Calculated properties

monoclinic TlSbP2Se6 (P2_1) was studied in r²SCAN+rVV10, where its electron density of states mass equals 2.3 m_e, its effective density of conduction states at 300 K equals 8.9e+19 per cm³, its distance to the next conduction band equals 0.00 eV, its hole mass equals 1.5 m_e, its hole density of states mass equals 2.0 m_e and its effective density of valence states at 300 K equals 7.2e+19 per cm³. Within MS-B86bl, As substituting for Sn (As_Sn) (4-fold site) in orthorhombic strontium magnesium tin germanide Sr2Mg4Sn3Ge (C222) (on 1 of 9 sublattice sites) (remark: doubtful: it includes the strain energy of another functional's geometry) is found to have a substitution energy of -0.68 eV. triclinic Hf2CO2 (P-1) was studied in r²SCAN+rVV10, where its energy of formation equals -2.61 eV/atom. monoclinic intermetallic Ca2PdPt2 (C2/c) was studied in r²SCAN, where its absorption of a small sphere in water (400 to 700 nm) equals 19 μm²/μm³ and its absorption of a small sphere in water (700 to 1350 nm) equals 6.7 μm²/μm³. Within r²SCAN, tetragonal hafnium zirconium arsenide Hf5ZrAs8 (I-4) is found to have an energy of formation of -0.94 eV/atom. rhombohedral titanium cobalt sulfide Ti3CoS6 (R3) (R3 configuration, 45% heteroatomic pairs) was studied in PET-OMat-S (machine-learned potential), where its energy of formation equals -1.16 eV/atom. Within r²SCAN, tetragonal hafnium nickel antimonide HfNi15Sb4 (P4/mmm) is found to have a mean Bader basin volume (Hf) of 11.9 Å³, a mean Bader basin volume (Ni) of 11.6 Å³ and a mean Bader basin volume (Sb) of 16.3 Å³. UTa2OS6Cl6 (P-1) was studied in HSE06, where its calculated band gap equals 2.86 eV. Within r²SCAN+SOC, tetragonal intermetallic Ta5Mo4Pt(101) (P4/mmm) (12.6 Å slab) (remark: doubtful: the cells may differ in a second way, such as a distortion that only some of them made, so their differences needn't come from the stated change) is found to have a density of states within about 0.2 eV of the Fermi level of 0.681 states/eV per atom. Li substituting for Ca (Li_Ca) in weberite-type calcium pyroantimonate (Wyck. 4a, frac. coords. 0 0 0) was studied in DD-RSH-CAM (remark: further charges may be stable), where its transition level above valence band (0/-1) equals 2.23 eV and its transition level below conduction band (0/-1) equals 3.20 eV. triclinic Ta2CrO5N (P1) was studied in r²SCAN+U shifted to the HSE06 gap, where its refractive index at long wavelengths equals 2.37, its electronic permittivity equals 5.62, its refractive index at 589 nm equals 2.47, its birefringence at long wavelengths equals 0.209, its birefringence at 589 nm equals 0.245 and its Abbe number equals 18. Within r²SCAN, monoclinic AgC5N6H3 (P2_1/c) is found to have a lowest optical phonon at the zone centre (negative if imaginary) of 16.93 cm⁻¹, a mean electronic relative permittivity of 3.559 and a long-wavelength refractive index (mean over directions) of 1.887. Within r²SCAN, YIrGe (Pnma) is found to have an interband ε2 (3 eV) of 14 and an interband ε2 (5 eV) of 8.8. Within r²SCAN+rVV10, monoclinic intermetallic MnRh2 (C2/m) (lattice fixed to that of MnPd2) is found to have a net moment of 1.25 μB/atom. Within r²SCAN, MgPdPtAu (Pmmm) is found to have an absorption of a small sphere in water (400 to 700 nm) of 16 μm²/μm³ and an absorption of a small sphere in water (700 to 1350 nm) of 5.8 μm²/μm³. monoclinic lithium cerium chloride Li3CeCl7 (Cm) was studied in r²SCAN+rVV10 shifted to the HSE06 gap, where its refractive index at 589 nm (at 15° from c) equals 1.99, its refractive index at 589 nm (at 56° from a) equals 2.03 and its refractive index at 589 nm (along b) equals 2.05. Within r²SCAN, tetragonal praseodymium ruthenium germanide PrRuGe (P4/nmm) is found to have a plasma energy (a) of 3.1 eV and a plasma energy (c) of 3.5 eV. tetragonal intermetallic Zr2FeIr (P4/mmm) was studied in r²SCAN, where its field gradient Vzz (Zr) equals -0.29 ×10²¹ V/m², its field gradient's asymmetry (Zr) equals 0.00, its quadrupole coupling size (Zr) equals 1.25 MHz, its highest NQR line (Zr) equals 0.376 MHz, its field gradient Vzz (Fe) equals 1.97 ×10²¹ V/m² and its field gradient's asymmetry (Fe) equals 0.00. tetragonal intermetallic Nb3Ru4Zn (P4/mmm) was studied in r²SCAN, where its field gradient Vzz (Ru) equals 1.72 ×10²¹ V/m², its field gradient's asymmetry (Ru) equals 0.76, its quadrupole coupling size (Ru) equals 19.2 MHz, its highest NQR line (Ru) equals 5.28 MHz, its field gradient Vzz (Zn) equals 0.05 ×10²¹ V/m² and its field gradient's asymmetry (Zn) equals 0.00. Within r²SCAN, triclinic Al2MgSi6O16 (P1) is found to have an electron Frohlich coupling of 2.13, an electron polaron binding of 186 meV, an electron polaron mass of 0.81 m_e and a mean longitudinal polar phonon of 85 meV. Within r²SCAN, cubic intermetallic TiFeCoSn(110) (F-43m) (6.3 Å slab) (remark: doubtful) is found to have a net moment of 0.81 μB/atom. Within r²SCAN, monoclinic thallium uranium vanadium oxide TlUVO6 (C2) is found to have an electron density of states mass of 41 m_e, an effective density of conduction states at 300 K of 6.7e+21 per cm³, a distance to the next conduction band of 0.02 eV, a hole mass of 3.1 m_e, a hole density of states mass of 5.2 m_e and an effective density of valence states at 300 K of 3e+20 per cm³. cubic lithium sulfide was studied in HSE06, where its calculated band gap equals 4.34 eV. Within HSE06, tetragonal intermetallic Ba4Mg5Y (P4/mmm) is found to have a density of states within about 0.2 eV of the Fermi level of 0.688 states/eV per atom. hexagonal magnesium silver aluminum germanide Mg3AgAl3Ge2 (P-62m) was studied in r²SCAN, where its wavelength (dip in reflectance) equals 560 nm and its reflectance (dip in reflectance) equals 57 %. monoclinic ruthenium palladium germanide RuPd3Ge4 (Pm) was studied in GGA-PBEsol, where its energy of formation equals -0.46 eV/atom. Within BEEF-vdW, a 2D slab of rhombohedral SrGe2P2 (R-3m) (thickness 1 layer) is found to have a cleavage energy of 0.38 J/m2. Within r²SCANh, tetragonal RhCu15B16S32 (P-4) is found to have a net moment of 0.00 μB/atom. Within r²SCAN, tetragonal intermetallic Pd3Ga (I4/mmm) is found to have a bulk modulus of 177 GPa. tetragonal La4Si2O7S3 (I4_1/amd) was studied in r²SCAN, where its electron Frohlich coupling equals 6.67, its hole Frohlich coupling equals 11.1 and its mean longitudinal polar phonon equals 44 meV. triclinic Ba2C4O4N4 (P-1) was studied in r²SCAN, where its nearest neighbours (C–N) equals 1.18 Å, its nearest neighbours (C–O) equals 1.22 Å and its nearest neighbours (Ba–O) equals 2.70 Å. Within r²SCAN, B6C (R-3m) is found to have an electrons per atom (filled shells, B 2p) of 2.3, an electrons per atom (filled shells, C 2p) of 2.9 and a band centre from the Fermi level (filled shells, C 2p) of -3.91 eV.